Simulation summary

When MgBe2N2 [P-3m1] is calculated with GGA-PBE, the modulus of rigidity is 165 GPa and the E is 380 GPa. We ran GGA-PBE on CoAl2CrO6 [R3] and found that its net magnetization is 0.0 μB per atom. When LaBC [I4mm] is calculated with optB86b-vdW, the mean density of states in a window of roughly ±0.4 eV centred on EF is 0.445 states/eV per atom. When delta-Pd2Al3 is calculated with DFT-LDA, the mean density of states in a window of roughly ±0.2 eV centred on EF is 0.226 states/eV per atom. When BeAl2C2 [P63/mmc] is calculated with GGA-PBE, the calculated density is 2.82 g/cm3, the ΔE vs. competing phases is 128 meV per atom, the crystal binding energy relative to isolated atoms is 5.27 eV atom⁻¹ and the density of states at the Fermi level is 0.04 per eV per atom. We ran optB88-vdW on CuAgIn2Te4 [I-4] (remark: doubtful: it includes the strain energy of another functional's geometry) and found that its CuInTe2–AgInTe2 mixing energy (I-42d endmembers as reference) is 2.972 meV per atom. We ran GGA-PBE on SrIr2B2 [I4/mmm] and found that its calculated density is 9.93 g/cm3, its crystal binding energy relative to isolated atoms is 6.29 eV atom⁻¹ and its density of states at the Fermi level is 0.16 per eV per atom. We ran r²SCAN on Mn2(CO3)F2 [C2] and found that its maximal altermagnetic spin-splitting energy is 0.18 eV, its average altermagnetic (AM) splitting of opposite-spin bands is 0.035 eV and its stabilization energy of the best altermagnetic state over the best non-altermagnetic state is 4.7 meV per magnetic atom. We ran r2SCAN+rVV10 on AuGaO2 [I41/a] and found that its calculated density is 9.02 g/cm3, its ΔE vs. competing phases is 320 meV per atom and its crystal binding energy relative to isolated atoms is 4.19 eV atom⁻¹. We ran GGA-PBEsol on HfZr3N4 [P4/mmm] (remark: without LO-TO splitting) and found that its highest-frequency Γ mode without LO–TO splitting is 532 cm^-1. We ran r²SCAN on CoMnS2 [I-42d] and found that its calculated density is 3.80 g/cm3, its ΔE vs. competing phases is 7 meV per atom and its crystal binding energy relative to isolated atoms is 4.27 eV atom⁻¹. We ran DFT-LDA on HfSiC2 [P3m1] (+3% [1-100] uniaxial strain, lateral dimensions fixed) and found that its strain-induced change in total energy is 10.08 meV per atom and its tension-positive uniaxial stress is 8.364 GPa.